Computed values

At the DFT-LDA level, orthorhombic Co5Al3 (space group #65) shows a total magnetic moment of 3.43 μB/formula unit.